Computed values

Q: What does r2SCAN+rVV10 give for cubic ZnS(110) with an AlB2-type YSi<sub>2</sub>(10-10) overlayer (remark: this method failed a lab check: work of separation)?
A: The work per unit area to separate the interface into two free surfaces is 0.577 J/m².

Q: What does r2SCAN+rVV10 give for Fm-3m HoAs(100) on F-43m ZnS(110) (remark: this method failed a lab check: work of separation)?
A: The work per unit area to separate the interface into two free surfaces is 0.539 J/m².

Task: estimate the r2SCAN+rVV10 result for cubic YIr<sub>2</sub>(110) with a monoclinic MoO<sub>2</sub>(10-1) overlayer.
Answer: work per unit area to separate the interface into two free surfaces 2.64 J/m², shortest distance across the interface 2.14 Å and work function difference (MoO<sub>2</sub> minus YIr<sub>2</sub>) 2.67 eV

Task: estimate the r2SCAN+rVV10 result for orthorhombic CuSbS<sub>2</sub>(001) with a hexagonal ZnS(10-10) [4H polytype] overlayer.
Answer: work per unit area to separate the interface into two free surfaces 0.616 J/m², shortest distance across the interface 2.26 Å and dipole-induced potential shift at the interface 0.453 eV

Task: estimate the r2SCAN+rVV10 result for Im-3m Na(110) on C2/c Ta6S(100).
Answer: work per unit area to separate the interface into two free surfaces 1.22 J/m², shortest distance across the interface 2.69 Å and work function difference (Na minus Ta<sub>6</sub>S) -1.04 eV

Q: What does r2SCAN+rVV10 give for cubic ZrRu(110) with an orthorhombic Ti<sub>3</sub>B<sub>4</sub>(001) overlayer?
A: The work per unit area to separate the interface into two free surfaces is 3.68 J/m², the shortest distance across the interface is 2.48 Å and the work function difference (Ti<sub>3</sub>B<sub>4</sub> minus ZrRu) is -0.51 eV.

Q: What does r2SCAN+rVV10 give for cubic SrTiO<sub>3</sub>(110) with a tetragonal MnIr(112) overlayer (remark: this method failed a lab check: work of separation)?
A: The work per unit area to separate the interface into two free surfaces is 1.72 J/m².

Task: estimate the r2SCAN+rVV10 result for cubic TaIr<sub>3</sub>(111) with a hexagonal ZrB<sub>2</sub>(0001) overlayer.
Answer: work per unit area to separate the interface into two free surfaces 6.24 J/m², shortest distance across the interface 2.24 Å and work function difference (ZrB<sub>2</sub> minus TaIr<sub>3</sub>) 0.732 eV